First-principles data

indium mononitride (InN)
functional: DFT-PBE
volume of the unit cell: 63.95 Å³
number of formula units Z: 2

Ti2Nb4Ni5Ru in I4mm
functional: DFT-r2SCAN
volume of the conventional unit cell (24 atoms): 337.5 Å³

palladium diselenide (PdSe2) in Pnnm
functional: optB88-vdW
volume of the conventional unit cell (6 atoms): 127.5 Å³
volume per atom: 21.25 Å³

La2Ge2VN5 in P2_12_12_1
functional: DFT-r2SCAN
cell volume V: 616.8 Å³
number of atoms in the cell: 40

W2BiSmO9 in Pnma
functional: MS2
volume of the unit cell: 731.1 Å³
number of formula units Z: 4

SiAs4S8 in F-43m
functional: r2SCAN+rVV10
volume of the conventional unit cell: 1134 Å³
number of atoms in the cell: 52

TaLi2SbO6 in P4/m
functional: MACE-MPA-0 (machine-learned potential)
cell volume (10 atoms): 116.2 Å³

AgNiIn4 in I422
functional: DFT-PBEsol
cell volume (Z = 2): 237.4 Å³

ZrInTbS5 in C2/m
functional: r2SCAN+rVV10
volume of the conventional unit cell: 710.7 Å³
number of formula units Z: 4

SnGaInZnN4 in P-42_1m
functional: DFT-r2SCAN
volume of the unit cell (Z = 2): 214.7 Å³

MgPd3HgIn in P4/nmm
functional: DFT-r2SCAN
volume of the conventional unit cell: 202.6 Å³
number of formula units Z: 2

ε-iron monosilicide
functional: SevenNet-0 (machine-learned potential)
conventional cell volume (Z = 4): 88.01 Å³

ordered IrRh2Al1.5Ga1.5 in Pmmm
functional: DFT-r2SCAN
volume of the conventional unit cell (12 atoms): 161.2 Å³

SnLaO2Br in I4mm
functional: DFT-r2SCAN
cell volume: 210.7 Å³
number of formula units Z: 2
volume per atom: 21.07 Å³

Cs4AsCl3 in P2_1
functional: r2SCAN+rVV10
unit cell volume (Z = 4): 1294 Å³

Hf2Pt3 in Fmmm
functional: MACE-MPA-0 (machine-learned potential)
cell volume (20 atoms): 356.3 Å³